First-principles data

MgIn2GeO6 (space group R3, rhombohedral) by r2SCAN+D3(BJ)-ATM => conduction-band effective mass 0.26 m_0
LiScPaSe4 (space group Imma, orthorhombic) by r2SCAN+rVV10 => conduction-band effective mass 0.97 m_0
SrCaNBr (space group R-3m) by r2SCAN => conduction-band effective mass 0.56 m_0
NbOF3 (niobium oxytrifluoride) (space group P-421m, tetragonal) by r2SCAN+rVV10 => conduction-band effective mass 1.30 m_0
SrO2 (strontium peroxide) (space group I4/mmm, tetragonal), external pressure of 3 GPa by PBEsol => conduction-band effective mass 0.58 m_0
Cs4MnAs2S8 (space group P-1) by r2SCAN+rVV10 => conduction-band effective mass 3.60 m_0
Fr2TlAsCl6 (space group Fm-3m, cubic) by r2SCAN+rVV10 => conduction-band effective mass 0.36 m_0
In3Ga5P6As2 (space group R3m, rhombohedral) by PBEsol (remark: doubtful: the gap is so narrow that the bands may be inverted) => conduction-band effective mass 0.07 m_0
KIrSe2 (space group R-3m, rhombohedral), in the unit cell of KIrS2 by PBEsol => conduction-band effective mass 0.29 m_0
antiperovskite rubidium auride oxide by r2SCAN+rVV10 => conduction-band effective mass 0.38 m_0
Li2SrPaBr8 (space group P-1, triclinic) by r2SCAN+rVV10 => conduction-band effective mass 10.00 m_0
AsSI (arsenic sulfoiodide) (space group P21/m, monoclinic) by PBEsol+D3(BJ) => conduction-band effective mass 0.21 m_0
Ga3Al3TeSe2S3 (space group P31m) by r2SCAN+D3(BJ) => conduction-band effective mass 0.53 m_0
TlLaTiO4 (space group P4/nmm) by r2SCAN+rVV10 => conduction-band effective mass 0.92 m_0
Sr10Cu5W4MoO30 (space group I4/m, tetragonal) by r2SCAN => conduction-band effective mass 1.50 m_0
Cd2Si2As3N (space group C2, monoclinic) by r2SCAN => conduction-band effective mass 0.11 m_0